formula	space group	functional	conventional cell volume (hexagonal axes) [Å³]	number of formula units Z
P4O9	R-3c	r2SCAN+rVV10	1914	12